DFT results

According to DFT (r2SCAN), Pb5CuF12 in Cmm2 has a unit cell volume (36 atoms) of 619.6 Å³.
According to r2SCAN+rVV10, Cs4Na3CaSbTe3 in P21/m, monoclinic has a cell volume V of 967.2 Å³ and a number of atoms in the cell of 24.
At the vdW-DF-cx level, Ca2N in R-3m shows a unit cell volume (hexagonal axes, 9 atoms) of 207.2 Å³.
According to DFT-PBE, VZr in Pm-3m, cubic (remark: not the ground state) has a cell volume V of 37.37 Å³ and a number of formula units Z of 1.
According to PET-OMAD-S (machine-learned potential), CdMgPtSb in F-43m, cubic has a volume of the unit cell of 311.8 Å³ and a number of formula units Z of 4.
According to r2SCAN+rVV10, CsNiCrCl6 in Cmc21, orthorhombic has a unit cell volume (36 atoms) of 909.0 Å³ and a volume per atom of 25.25 Å³.
At the DFT-PBE level, scandium orthoaluminate (ScAlO3) in R3c, rhombohedral shows a cell volume V (hexagonal axes) of 301.1 Å³ and a number of atoms in the cell of 30.
At the PBE+U level, Ho2FeTcO6 in I4/m, tetragonal shows a conventional cell volume of 241.8 Å³, a number of atoms in the cell of 20 and a volume per atom of 12.09 Å³.
At the SevenNet-l3i5 (machine-learned potential) level, Ga7P6Sb in R3m, rhombohedral shows a cell volume V (hexagonal axes, 42 atoms) of 923.4 Å³ and a volume per atom of 21.99 Å³.
According to DFT (r2SCAN), SrZr2SnS6 in Pmn21, orthorhombic has a unit cell volume of 469.0 Å³ and a number of atoms in the cell of 20.
According to DFT (r2SCAN), matlockite (lead chloride fluoride) in P4/nmm, tetragonal has a unit-cell volume of 122.5 Å³ and a number of formula units Z of 2.
At the r2SCAN+rVV10 level, BiGa3Te2 in I4/mmm, tetragonal shows a unit cell volume of 301.6 Å³ and a number of formula units Z of 2.